{"formula": "Ba2ZnSe3", "sg": "Pnma", "xc": "derived from AMSET without the carriers' screening of phonons (r2SCAN's bands fitted to HSE06's, with spin-orbit coupling), and from the phonons' Boltzmann equation (r2SCAN+rVV10)", "n-type zT_max at 900 K with κ_lat extrapolated from 300 K": 0.55}